First-principles data

When ZnGa$_{2}$SiP$_{4}$ (I$\bar{4}$2m) is calculated with HISS, the unit-cell volume is 310.5 Å³ and the number of atoms in the cell is 16.
We ran PET-MAD-S 1.6 (machine-learned potential) on InNbO$_{4}$ (Pnc2) and found that its cell volume (Z = 2) is 145.8 Å³.
When AlB2-type YSi$_{2}$ is calculated with HISS, the cell volume V is 56.17 Å³ and the number of atoms in the cell is 3.
We ran GGA-PBE on Mg$_{8}$S$_{6}$TeSe (Pm) and found that its unit cell volume is 395.1 Å³, its number of formula units Z is 1 and its volume per atom is 24.69 Å³.
We ran r2SCAN meta-GGA on Si2C (P21) and found that its volume of the unit cell is 158.8 Å³, its number of atoms in the cell is 12 and its volume per atom is 13.23 Å³.
When KLiBi$_{2}$O$_{6}$ (R32) is calculated with GGA-PBE, the volume of the conventional unit cell (hexagonal axes) is 443.1 Å³ and the number of formula units Z is 3.
When BaLuF$_{5}$ (P4/mmm) is calculated with r2SCAN meta-GGA, the unit cell volume is 96.18 Å³, the number of formula units Z is 1 and the volume per atom is 13.74 Å³.
When MgZn$_{3}$O$_{4}$ (Cm) is calculated with GGA-PBE, the unit cell volume is 196.8 Å³ and the number of formula units Z is 2.